First-principles data

We ran r2SCAN with HSE06 band edges on the Mg self-interstitial in huntite (CaMg<sub>3</sub>C<sub>4</sub>O<sub>12</sub>) (remark: further charges may be stable) and found that its unpaired electron count at charge +2 is 0.00, its unpaired electron count at charge +1 is 1 and its unpaired electron count at charge 0 is 0.00.
When a Mg-for-Li substitution in orthorhombic lithium metagermanate (Cmc2<sub>1</sub>, no. 36) is calculated with r2SCAN with HSE06 band edges, the unpaired electron count at charge +1 is 0.00, the unpaired electron count at charge 0 is 1 and the unpaired electron count at charge -1 is 0.00.
We ran r2SCAN with HSE06 band edges on interstitial Sn in TiSn9O20 (C2/m) (remark: further charges may be stable) and found that its unpaired electron count at charge +4 is 0.00, its unpaired electron count at charge +3 is 1 and its unpaired electron count at charge +2 is 0.00.
We ran r2SCAN with HSE06 band edges on a vacant Zr site in triclinic ordered Hf<sub>0.25</sub>Zr<sub>0.75</sub>O<sub>2</sub> (P1, no. 1) (Wyckoff position 1a (0.0, 0.5, 0.56)) and found that its unpaired electron count at charge +2 is 0.00, its unpaired electron count at charge +1 is 1, its unpaired electron count at charge 0 is 0.00, its unpaired electron count at charge -1 is 1, its unpaired electron count at charge -2 is 0.00 and its unpaired electron count at charge -4 is 0.00.
We ran r2SCAN with HSE06 band edges on a vacant Br site in trigonal Ba<sub>2</sub>BO<sub>3</sub>Br (P-3m1, no. 164) and found that its unpaired electron count at charge +1 is 0.00, its unpaired electron count at charge 0 is 1 and its unpaired electron count at charge -1 is 0.00.
When a Cl-for-O substitution in monoclinic wolframite scandium niobate (on the 4g position, fractional coordinates 0.24, 0.11, 0.59) is calculated with r2SCAN with HSE06 band edges, the unpaired electron count at charge +1 is 0.00, the unpaired electron count at charge 0 is 1 and the unpaired electron count at charge -1 is 0.00.
When V vacancy in tetragonal scheelite BiVO4 (I41/a) is calculated with r2SCAN with HSE06 band edges, the unpaired electron count at charge +3 is 0.00, the unpaired electron count at charge +2 is 3, the unpaired electron count at charge -1 is 2 and the unpaired electron count at charge -5 is 0.00.
When a vacant Li site in β-lithium orthotantalate (crystallographic site 8f, atomic coordinates (0.19, 0.12, 0.89)) is calculated with r2SCAN with HSE06 band edges, the unpaired electron count at charge +1 is 0.00, the unpaired electron count at charge 0 is 1 and the unpaired electron count at charge -1 is 0.00.